Simulation summary

At the the Bethe-Salpeter equation (on r2SCAN's bands) level, Na2CdF4 [Fd-3m, cubic] (gap: G0W0) shows a lowest singlet exciton binding energy from the Bethe–Salpeter equation of 1.953 eV, an energy separation from S_1 to the first bright excitonic state of 0.000 meV, a splitting between the lowest singlet and the first non-dark singlet of 0.000 meV, a total oscillator strength f_tot of the first bright exciton of 3.06 per nm³, an oscillator strength of the first bright exciton along its strongest polarization direction of 3.1 per nm³ and a singlet–triplet energy gap ΔE_ST of 517.3 meV. At the r2SCAN+U level, Fe4Nb2O9 [Cc] shows an energy above the convex hull of 0.0 meV atom⁻¹ and a theoretical density of 5.44 g/cm3. According to r²SCAN, La3Mg3TlIn2 [P-62m, hexagonal] has a magnitude of e²qQ/h at the Mg site of 2.22 MHz, a highest pure quadrupole resonance frequency of magnesium of 0.651 MHz, a thallium electric field gradient (V_zz) of -0.73 ×10²¹ V/m², an EFG asymmetry parameter η at the Tl site of 0.00, an indium electric field gradient (V_zz) of -8.95 ×10²¹ V/m² and an EFG asymmetry parameter η at the In site of 0.00. At the r²SCAN level, MgCd2S3 [Imm2, orthorhombic] (T/K = 300) shows a lattice thermal conductivity along the a axis of 11 W/(m K), a LTC along the b-axis of 7.3 W/(m K) and a lattice thermal conductivity along [001] of 8.4 W/(m K).